{"compound": "Zn3Au2Pd2", "space_group": "C2/m", "method": "r²SCAN", "color coordinate L*": 83, "CIE a*": 2, "colour coordinate b*": 8, "CIELAB chroma": 9}
{"compound": "In5Ir6B2", "space_group": "P-62m", "method": "r²SCAN", "color coordinate L*": 74, "CIE a*": -2, "colour coordinate b*": 4, "CIELAB chroma": 5}